DFT results

SrPb$_2$PF$_{11}$ (No. 1); DFT (LDA); volume of the conventional unit cell 228.0 Å³; number of atoms in the cell 15
Pb$_2$SSe (No. 123); DFT-PBEsol; unit-cell volume (4 atoms) 108.3 Å³; volume per atom 27.07 Å³
PtRhCo$_2$ (No. 139); DFT-r2SCAN; unit-cell volume (8 atoms) 104.8 Å³
MoWS$_2$Se$_2$ (No. 156); PBE+D3(BJ); unit cell volume 110.9 Å³; number of formula units Z 1
cesium copper trichloride (No. 221); SCAN; volume of the unit cell (5 atoms) 118.9 Å³
Mg$_2$HgS$_2$Te (No. 156); vdW-DF3-opt1; unit cell volume 319.2 Å³; number of formula units Z 2
Ag6Cd3Sb4Se9S3 (P1); DFT-r2SCAN; unit cell volume (25 atoms) 684.5 Å³
In3GaTeSeS2 (Pm); DFT-PBEsol; unit cell volume 200.1 Å³; number of formula units Z 1; volume per atom 25.02 Å³
AgInO (No. 111); DFT-PBEsol; unit cell volume (12 atoms) 236.1 Å³
In$_4$Sr$_2$BaSe$_5$ (No. 164); r²SCAN+rVV10; unit cell volume (Z = 1) 361.6 Å³
mercury telluride (No. 216); RPBE; unit cell volume (8 atoms) 308.4 Å³
In$_2$NaKI$_2$Br$_2$ (No. 10); PET-OMAD-S (machine-learned potential); unit cell volume 288.3 Å³; number of atoms in the cell 8
Ba2LaAsO6 (C2/m); DFT-r2SCAN; cell volume 297.5 Å³; number of formula units Z 2
Sc2Ru4BCSi2 (Amm2); AM05; volume of the unit cell (Z = 2) 260.6 Å³
VCsF$_3$ (No. 194); DFT-PBE; volume of the conventional unit cell (Z = 2) 189.8 Å³; volume per atom 18.98 Å³
SnSiS$_2$Te$_2$ (No. 4); DFT (LDA); volume of the unit cell 344.5 Å³; number of formula units Z 2
CoGeO3 (C2/c); r²SCAN+U; unit-cell volume 443.6 Å³; number of atoms in the cell 40
Ca16N8SeF7 (P-1); DFT-HSE06; unit cell volume 525.4 Å³; number of atoms in the cell 32
Hg$_4$CdTe$_5$ (No. 44); DFT-PBEsol; volume of the unit cell 688.8 Å³; number of formula units Z 2; volume per atom 34.44 Å³
MnRh$_2$Si (No. 123); DFT-r2SCAN; unit cell volume (Z = 1) 53.32 Å³
Ta$_7$RhGa$_8$F$_{48}$ (No. 1); DFT-r2SCAN; unit-cell volume 1104 Å³; number of formula units Z 1
Y6Ni8Zn15 (Fm-3m); DFT-r2SCAN; unit cell volume (Z = 4) 1830 Å³
D03 triiron aluminide; MACE-MPA-0 (machine-learned potential); unit cell volume 193.0 Å³; number of atoms in the cell 16
AlHfBa (No. 59); DFT-r2SCAN; unit cell volume 1651 Å³; number of formula units Z 16
Al$_2$PAs (No. 156); GFN1-xTB (tight binding); conventional cell volume 257.9 Å³; number of atoms in the cell 12
NiHfGe$_2$ (No. 31); PET-OMAD-S (machine-learned potential); unit-cell volume 125.2 Å³; number of formula units Z 2; volume per atom 15.65 Å³
AlTi$_5$ (No. 189); DFT-PBE; volume of the conventional unit cell 101.7 Å³; number of atoms in the cell 6
HoPm$_3$Cs$_4$S$_8$ (No. 166); r²SCAN+rVV10; unit cell volume (hexagonal axes, 48 atoms) 1432 Å³
Ca$_2$SrSb$_2$ (No. 164); SevenNet-l3i5 (machine-learned potential); conventional cell volume (Z = 1) 182.5 Å³
Zr$_3$HfO$_8$ (No. 38); SevenNet-l3i5 (machine-learned potential); unit cell volume 279.2 Å³; number of formula units Z 2
Sc3CrB7 (Cmcm); DFT-r2SCAN; unit cell volume 438.7 Å³; number of atoms in the cell 44
ZrSnO$_3$ (No. 221); DFT (LDA); volume of the conventional unit cell (Z = 1) 69.06 Å³